Simulation summary

| Compound | Space group | Functional | CIELAB lightness L* | Redness (a*) | b* coordinate in CIELAB colour space | C*ab |
|---|---|---|---|---|---|---|
| La3Ir7Cu2 | R-3m | r²SCAN | 83 | 1 | 5 | 5 |